We ran r2SCAN with HSE06 band edges on the largely disordered LuW/a-Al2O3 interface, with 4.5 interfacial O atoms per nm² (remark: a learned potential made the glass; doubtful) and found that its Schottky barrier to the valence band is 5.12 eV.
When Ta3La on amorphous Al2O3 is calculated with r2SCAN with HSE06 band edges (remark: a learned potential made the glass; doubtful), the Schottky barrier to the valence band is 4.989 eV.
When the In3Zr/a-ZrO2 interface is calculated with r2SCAN with HSE06 band edges (remark: a learned potential made the glass; doubtful), the Schottky barrier to the valence band is 4.00 eV.
When the In3Zr/a-SiO2 interface is calculated with r2SCAN with HSE06 band edges (remark: a learned potential made the glass; doubtful), the Schottky barrier to the valence band is 5.115 eV.
When the crystalline HfTi/a-ZrO2 interface, with 7 interfacial O atoms per nm² is calculated with r2SCAN with HSE06 band edges (remark: a learned potential made the glass; doubtful), the Schottky barrier to the valence band is 4.271 eV.
We ran r2SCAN with HSE06 band edges on the crystalline Pt3W/a-Al2O3 interface, with 2 interfacial O atoms per nm² (remark: a learned potential made the glass; doubtful) and found that its Schottky barrier to the valence band is 2.777 eV.
We ran r2SCAN with HSE06 band edges on the Ag/a-HfSiO4 interface (remark: a learned potential made the glass; doubtful) and found that its Schottky barrier to the valence band is 4.611 eV.
When Tl(0001)/ML BiOI is calculated with r2SCAN+rVV10 with HSE06 band edges (remark: this method failed a lab check: a barrier's change between two contacts, against spectra), the Schottky barrier to the valence band is 2.62 eV.